Simulation summary

crystal  symmetry  method  Ti spin magnetic moment m<sub>s</sub> [μB]
spinel LiTi2O4  Fd-3m  B3LYP  0.59
A15 IrTi<sub>3</sub>  -  r2SCAN+rVV10  0.33
corundum-type Ti2O3  R-3c  r2SCAN+D4  0.00